DFT results

alpha-CdSO4 by DFT (r2SCAN) (remark: signs depend on the cell's orientation) → piezoelectric polarisation per unit strain, e15 -0.28 C/m2, piezoelectric polarisation per unit strain, e24 -0.05 C/m2, piezoelectric polarisation per unit strain, e31 -0.93 C/m2, piezoelectric polarisation per unit strain, e32 0.95 C/m2, piezoelectric polarisation per unit strain, e33 1.16 C/m2
TeOF2 (No. 4) by DFT (r2SCAN) (remark: signs depend on the cell's orientation) → piezoelectric polarisation per unit strain, e34 0.24 C/m2, piezoelectric polarisation per unit strain, e36 -0.05 C/m2
Sm(HCO2)3 (No. 160) by DFT (r2SCAN) (remark: signs depend on the cell's orientation) → piezoelectric polarisation per unit strain, e15 -0.16 C/m2, piezoelectric polarisation per unit strain, e22 0.20 C/m2, piezoelectric polarisation per unit strain, e31 -0.08 C/m2, piezoelectric polarisation per unit strain, e33 -0.37 C/m2
CuGeON (No. 26) by DFT (r2SCAN) (remark: signs depend on the cell's orientation) → piezoelectric polarisation per unit strain, e15 0.02 C/m2, piezoelectric polarisation per unit strain, e24 -0.22 C/m2, piezoelectric polarisation per unit strain, e31 0.03 C/m2, piezoelectric polarisation per unit strain, e32 0.01 C/m2, piezoelectric polarisation per unit strain, e33 0.58 C/m2
Sn2IF3 (No. 20) by DFT (r2SCAN) (remark: signs depend on the cell's orientation) → piezoelectric polarisation per unit strain, e14 -0.13 C/m2, piezoelectric polarisation per unit strain, e25 -0.02 C/m2, piezoelectric polarisation per unit strain, e36 0.07 C/m2
ZnIn3AsSe4 (No. 1) by r2SCAN+rVV10 and r2SCAN (remark: signs depend on the cell's orientation) → piezoelectric polarisation per unit strain, e11 -0.02 C/m2, piezoelectric polarisation per unit strain, e12 0.09 C/m2, piezoelectric polarisation per unit strain, e13 -0.13 C/m2, piezoelectric polarisation per unit strain, e14 0.08 C/m2, piezoelectric polarisation per unit strain, e15 0.03 C/m2, piezoelectric polarisation per unit strain, e16 0.02 C/m2
Zn4MnTe4Se (I-4) by r2SCAN+rVV10 and PBEsol+U (remark: signs depend on the cell's orientation) → piezoelectric polarisation per unit strain, e14 -0.03 C/m2, piezoelectric polarisation per unit strain, e15 -0.02 C/m2, piezoelectric polarisation per unit strain, e31 -0.01 C/m2, piezoelectric polarisation per unit strain, e36 -0.03 C/m2
monoclinic SrAl2O4 by DFT (r2SCAN) (remark: signs depend on the cell's orientation) → piezoelectric polarisation per unit strain, e34 -0.09 C/m2, piezoelectric polarisation per unit strain, e36 0.13 C/m2
MgTiSiO5 (No. 9) by DFT (r2SCAN) (remark: signs depend on the cell's orientation) → piezoelectric polarisation per unit strain, e31 -1.24 C/m2, piezoelectric polarisation per unit strain, e32 -1.02 C/m2, piezoelectric polarisation per unit strain, e33 -7.54 C/m2, piezoelectric polarisation per unit strain, e35 2.63 C/m2
SrCaCu2F8 (No. 82) by r2SCAN and HSE06 (remark: signs depend on the cell's orientation) → piezoelectric polarisation per unit strain, e14 0.01 C/m2, piezoelectric polarisation per unit strain, e15 0.00 C/m2, piezoelectric polarisation per unit strain, e31 0.20 C/m2, piezoelectric polarisation per unit strain, e36 -0.17 C/m2
BaSr2CaSb2O (No. 107) by r2SCAN+rVV10 and r2SCAN (remark: signs depend on the cell's orientation) → piezoelectric polarisation per unit strain, e15 0.34 C/m2, piezoelectric polarisation per unit strain, e31 0.12 C/m2, piezoelectric polarisation per unit strain, e33 -1.08 C/m2
Ca2LaRuO6 (No. 7) by r2SCAN and HSE06 (remark: signs depend on the cell's orientation) → piezoelectric polarisation per unit strain, e31 -0.13 C/m2, piezoelectric polarisation per unit strain, e32 0.15 C/m2, piezoelectric polarisation per unit strain, e33 0.04 C/m2, piezoelectric polarisation per unit strain, e35 -0.26 C/m2
MgHgSe2 (No. 33) by r2SCAN+rVV10 and r2SCAN (remark: signs depend on the cell's orientation) → piezoelectric polarisation per unit strain, e15 -0.22 C/m2, piezoelectric polarisation per unit strain, e24 -0.20 C/m2, piezoelectric polarisation per unit strain, e31 -0.24 C/m2, piezoelectric polarisation per unit strain, e32 -0.21 C/m2, piezoelectric polarisation per unit strain, e33 0.33 C/m2
CaSbF5 (No. 9) by DFT (r2SCAN) (remark: signs depend on the cell's orientation) → piezoelectric polarisation per unit strain, e31 0.13 C/m2, piezoelectric polarisation per unit strain, e32 -0.18 C/m2, piezoelectric polarisation per unit strain, e33 0.37 C/m2, piezoelectric polarisation per unit strain, e35 -0.03 C/m2
C4H12BKO12Sr (No. 1) by r2SCAN+rVV10 and r2SCAN (remark: signs depend on the cell's orientation) → piezoelectric polarisation per unit strain, e31 -0.09 C/m2, piezoelectric polarisation per unit strain, e32 -0.14 C/m2, piezoelectric polarisation per unit strain, e33 -0.04 C/m2, piezoelectric polarisation per unit strain, e34 -0.11 C/m2, piezoelectric polarisation per unit strain, e35 0.07 C/m2, piezoelectric polarisation per unit strain, e36 -0.06 C/m2